Computed values

- tetragonal Ga2AuTi in P4/mmm, No. 123: r²SCAN, at 300 K with vibrations vibrationally corrected r²SCAN volume at room temperature 16.11 Å3/atom